[r2SCAN+rVV10] Au₄PCl in P-1: conventional cell volume = 1518 Å³, number of atoms in the cell = 72
[MACE-MPA-0+D3(BJ) (machine-learned potential)] Se₂O in C2: conventional cell volume (Z = 2) = 144.8 Å³, volume per atom = 24.14 Å³
[HSE] Tl₂CdGeS₄ in I-42m: conventional cell volume = 410.1 Å³, number of formula units Z = 2
[GGA-PBE] In3As2Sb in I-4m2: conventional cell volume (12 atoms) = 381.7 Å³, volume per atom = 31.81 Å³
[rVV10] LiGeAs in R-3m: conventional cell volume (hexagonal axes) = 363.7 Å³, number of formula units Z = 6
[MS0] rock-salt zirconium monosulfide: conventional cell volume (Z = 4) = 142.3 Å³
[r2SCAN+rVV10] K₃PmBi₂Se₆ in C2/m: conventional cell volume = 720.0 Å³, number of atoms in the cell = 24
[GGA-PBEsol] RuSn2 in I4/mcm: conventional cell volume = 230.7 Å³, number of formula units Z = 4
[r2SCAN+rVV10] Bi2AlO5 in Pmc21: conventional cell volume (Z = 4) = 423.0 Å³
[r²SCAN] MgSi5 in P31m: conventional cell volume (Z = 12) = 1432 Å³, volume per atom = 19.89 Å³
[GFN1-xTB (tight binding)] Al5GaAsP5 in R3: conventional cell volume (hexagonal axes) = 776.7 Å³, number of formula units Z = 3, volume per atom = 21.57 Å³
[LDA] Co₃Au₃Sn₂ in R3m: conventional cell volume (hexagonal axes) = 390.0 Å³, number of atoms in the cell = 24, volume per atom = 16.25 Å³
[r2SCAN+rVV10] NaBaSn₂ in Amm2: conventional cell volume (8 atoms) = 286.2 Å³
[SevenNet-l3i5 (machine-learned potential)] HZnOF in Pnma: conventional cell volume = 159.0 Å³, number of atoms in the cell = 16, volume per atom = 9.937 Å³
[r2SCAN+D3(BJ)] Cs₂UO₄ (caesium uranate) in I4/mmm: conventional cell volume (14 atoms) = 285.8 Å³
[r2SCAN+D3(BJ)] C₆At₆ in P2₁/c: conventional cell volume (Z = 2) = 643.9 Å³
[r2SCAN+rVV10] 1T-vanadium(IV) selenide: conventional cell volume (3 atoms) = 61.59 Å³
[MEAM (force field)] Pt₂Al₃ in P-3m1: conventional cell volume (Z = 1) = 81.16 Å³
[GGA-PBEsol] WN (tungsten mononitride) in F-43m: conventional cell volume (8 atoms) = 99.10 Å³
[PW91] Al in I41/amd: conventional cell volume = 77.23 Å³, number of atoms in the cell = 4
[LDA] AlBN₂ in C2/m: conventional cell volume (16 atoms) = 166.8 Å³, volume per atom = 10.42 Å³
[GGA-PBE] Re₃S₄Cl in P-1: conventional cell volume (16 atoms) = 377.8 Å³
[GGA-PBE] NiPt in R-3m: conventional cell volume (hexagonal axes, Z = 3) = 81.41 Å³, volume per atom = 13.57 Å³
[SevenNet-l3i5 (machine-learned potential)] Ge₇Si₅ in P3m1: conventional cell volume (Z = 1) = 268.1 Å³
[GGA-PBE] hexagonal Pd2Ge in P-62m: conventional cell volume = 139.0 Å³, number of atoms in the cell = 9, volume per atom = 15.44 Å³
[r2SCAN+rVV10] Sr₂Cu₂CoO₂Se₂ in I4/mmm: conventional cell volume (18 atoms) = 294.1 Å³, volume per atom = 16.34 Å³
[rVV10] C14H12N2Se4 in P-1: conventional cell volume = 358.0 Å³, number of atoms in the cell = 32
[EAM (force field)] PtCu3 in Pm-3m: conventional cell volume (Z = 1) = 47.20 Å³, volume per atom = 11.80 Å³
[r²SCAN] CoAuCuBi₃ in P-3m1: conventional cell volume (Z = 2) = 261.8 Å³
[r2SCAN+rVV10] Sr₂HgBiAs in P2₁/m: conventional cell volume = 332.3 Å³, number of formula units Z = 2, volume per atom = 33.23 Å³
[r2SCAN+rVV10] half-Heusler LiMgBi in F-43m: conventional cell volume = 307.7 Å³, number of formula units Z = 4
[r²SCAN] NiAs-type IrSn: conventional cell volume = 77.64 Å³, number of atoms in the cell = 4